The (0001) surface of Hf2Zr3N4 [P-3m1] (slab: large) was studied in RPBE, where its *CO adsorption energy ΔE from RPBE equals -2.889 eV.
Within RPBE, the (001) surface plane of lead lutetium bismuth telluride PbLu6Bi9Te24 [Cm, no. 8] is found to have a *CO adsorption energy ΔE from RPBE of -0.01 eV.